Crystal & Symmetry & Theory & Result \\
\hline
ScAgAuZn & F$\bar{4}$3m & r2SCAN meta-GGA & elastic constant (C11) 125 GPa; elastic constant (C12) 104 GPa; elastic constant (C44) 40.8 GPa \\
Ba3Ru(CN)3 & P63/m & r2SCAN meta-GGA & elastic constant (C11) 81.2 GPa; elastic constant (C12) 50.8 GPa; elastic constant (C13) 15.1 GPa; elastic constant (C33) 113 GPa; elastic constant (C44) 9.6 GPa \\
C$_{16}$H$_4$N$_4$Cl$_4$ & P$\bar{1}$ & r2SCAN+rVV10 & elastic constant (C45) 4.0 GPa; elastic constant (C46) 5.5 GPa; elastic constant (C56) 0.3 GPa \\
Co$_4$PtAl$_5$ & P4/mmm & r2SCAN meta-GGA & elastic constant (C11) 289 GPa; elastic constant (C12) 128 GPa; elastic constant (C13) 137 GPa; elastic constant (C33) 278 GPa; elastic constant (C44) 139 GPa; elastic constant (C66) 138 GPa \\
Lu2Ge2O7 & C2/m & r2SCAN meta-GGA & elastic constant (C44) 69.0 GPa; elastic constant (C55) 71.8 GPa; elastic constant (C66) 52.9 GPa; elastic constant (C15) -10.7 GPa; elastic constant (C25) 36.0 GPa; elastic constant (C35) 13.2 GPa \\
Co$_2$Ti$_3$Sb(PO$_4$)$_6$ & P1 & r2SCAN+U & elastic constant (C44) 44.8 GPa; elastic constant (C55) 44.9 GPa; elastic constant (C66) 48.8 GPa; elastic constant (C14) 3.0 GPa; elastic constant (C15) -5.5 GPa; elastic constant (C16) -5.6 GPa \\
AgRu(PO4)2 & C2/m & r2SCAN meta-GGA & elastic constant (C44) 26.1 GPa; elastic constant (C55) 53.3 GPa; elastic constant (C66) 43.2 GPa; elastic constant (C15) 32.2 GPa; elastic constant (C25) 27.4 GPa; elastic constant (C35) 19.6 GPa \\
La$_3$Ni$_2$Pd$_2$Si$_4$ & Immm & r2SCAN meta-GGA & elastic constant (C11) 174 GPa; elastic constant (C12) 62.9 GPa; elastic constant (C13) 90.6 GPa; elastic constant (C22) 159 GPa; elastic constant (C23) 80.9 GPa; elastic constant (C33) 183 GPa \\
TaMnGe & P$\bar{6}$2m & r2SCAN meta-GGA & elastic constant (C11) 265 GPa; elastic constant (C12) 85.9 GPa; elastic constant (C13) 127 GPa; elastic constant (C33) 231 GPa; elastic constant (C44) 135 GPa \\
LaPtAlO6 & P312 & r2SCAN meta-GGA & elastic constant (C11) 247 GPa; elastic constant (C12) 121 GPa; elastic constant (C13) 105 GPa; elastic constant (C33) 192 GPa; elastic constant (C44) 52.4 GPa; elastic constant (C15) 24.5 GPa \\
InV3O9 & C2/c & r2SCAN meta-GGA & elastic constant (C11) 51.8 GPa; elastic constant (C12) 23.4 GPa; elastic constant (C13) 11.9 GPa; elastic constant (C22) 76.8 GPa; elastic constant (C23) 27.8 GPa; elastic constant (C33) 53.5 GPa \\
TmBe$_{13}$ & Fm$\bar{3}$c & r2SCAN meta-GGA & elastic constant (C11) 315 GPa; elastic constant (C12) 15.6 GPa; elastic constant (C44) 123 GPa \\
BiSb$_3$Te$_6$ & Cm & r2SCAN+rVV10 & elastic constant (C44) 30.1 GPa; elastic constant (C55) 22.6 GPa; elastic constant (C66) 18.2 GPa; elastic constant (C15) -3.3 GPa; elastic constant (C25) 10.4 GPa; elastic constant (C35) -11.4 GPa \\
Ca$_2$MnZrO$_6$ & P2$_1$/c & r2SCAN+U & elastic constant (C11) 295 GPa; elastic constant (C12) 141 GPa; elastic constant (C13) 100 GPa; elastic constant (C22) 308 GPa; elastic constant (C23) 97.9 GPa; elastic constant (C33) 342 GPa \\
FeZn$_3$ & Pm$\bar{3}$m & r2SCAN meta-GGA & elastic constant (C11) 168 GPa; elastic constant (C12) 96.0 GPa; elastic constant (C44) 79.0 GPa \\
Sc$_8$SbTe$_3$ & Pm & r2SCAN meta-GGA & elastic constant (C44) 60.5 GPa; elastic constant (C55) 42.0 GPa; elastic constant (C66) 53.1 GPa; elastic constant (C15) -0.1 GPa; elastic constant (C25) -0.1 GPa; elastic constant (C35) 0.6 GPa \\
ZrTeS$_4$ & P2/m & r2SCAN+rVV10 & elastic constant (C46) -4.6 GPa \\
Sc$_5$ZrCo$_6$ & Cmmm & r2SCAN meta-GGA & elastic constant (C11) 197 GPa; elastic constant (C12) 70.2 GPa; elastic constant (C13) 56.3 GPa; elastic constant (C22) 197 GPa; elastic constant (C23) 56.7 GPa; elastic constant (C33) 212 GPa \\
MnTi5Te10 & P-1 & r2SCAN+rVV10 & elastic constant (C11) 86.5 GPa; elastic constant (C12) 21.5 GPa; elastic constant (C13) 23.2 GPa; elastic constant (C22) 60.5 GPa; elastic constant (C23) 18.6 GPa; elastic constant (C33) 80.3 GPa \\
VAlB4 & Immm & r2SCAN meta-GGA & elastic constant (C44) 140 GPa; elastic constant (C55) 142 GPa; elastic constant (C66) 237 GPa \\
YWN$_3$ & C2/c & r2SCAN meta-GGA & elastic constant (C44) 42.3 GPa; elastic constant (C55) 50.4 GPa; elastic constant (C66) 58.0 GPa; elastic constant (C15) 28.0 GPa; elastic constant (C25) 24.5 GPa; elastic constant (C35) 31.5 GPa \\
SrLa$_4$Pd$_4$ & I4/m & r2SCAN meta-GGA & elastic constant (C16) 5.5 GPa \\
BaPd$_4$BiAs$_2$ & P4/mmm & r2SCAN meta-GGA & elastic constant (C11) 93.1 GPa; elastic constant (C12) 67.4 GPa; elastic constant (C13) 62.0 GPa; elastic constant (C33) 86.8 GPa; elastic constant (C44) 21.1 GPa; elastic constant (C66) 11.0 GPa \\
Hf$_8$Sn & I4/mmm & r2SCAN meta-GGA & elastic constant (C11) 182 GPa; elastic constant (C12) 37.1 GPa; elastic constant (C13) 89.7 GPa; elastic constant (C33) 146 GPa; elastic constant (C44) 90.9 GPa; elastic constant (C66) 19.3 GPa \\
Mg$_2$PtSn$_2$ & P$\bar{1}$ & r2SCAN meta-GGA & elastic constant (C24) 2.5 GPa; elastic constant (C25) 1.1 GPa; elastic constant (C26) -0.2 GPa; elastic constant (C34) 6.3 GPa; elastic constant (C35) 0.8 GPa; elastic constant (C36) -0.1 GPa \\
KTaS$_4$ & C2/c & r2SCAN+rVV10 & elastic constant (C46) 1.5 GPa \\
ZrTiSi & I4/mmm & r2SCAN meta-GGA & elastic constant (C11) 186 GPa; elastic constant (C12) 132 GPa; elastic constant (C13) 66.9 GPa; elastic constant (C33) 307 GPa; elastic constant (C44) 91.8 GPa; elastic constant (C66) 135 GPa \\
TiGe & Pnma & r2SCAN meta-GGA & elastic constant (C44) 59.4 GPa; elastic constant (C55) 73.8 GPa; elastic constant (C66) 128 GPa \\
NiPSe$_3$ & C2/m & r2SCAN+rVV10 & elastic constant (C46) -1.9 GPa \\
CaCo4(TeO3)4Cl2 & C2/c & r2SCAN+U+rVV10 & elastic constant (C46) -9.3 GPa \\
SrAlGe3 & I4mm & r2SCAN meta-GGA & elastic constant (C11) 96.6 GPa; elastic constant (C12) 71.6 GPa; elastic constant (C13) 23.8 GPa; elastic constant (C33) 133 GPa; elastic constant (C44) 31.0 GPa; elastic constant (C66) 7.0 GPa \\
CaAl$_2$O(BO$_3$)$_2$ & R$\bar{3}$c & r2SCAN meta-GGA & elastic constant (C11) 211 GPa; elastic constant (C12) 71.6 GPa; elastic constant (C13) 67.7 GPa; elastic constant (C33) 162 GPa; elastic constant (C44) 20.1 GPa; elastic constant (C14) -9.4 GPa \\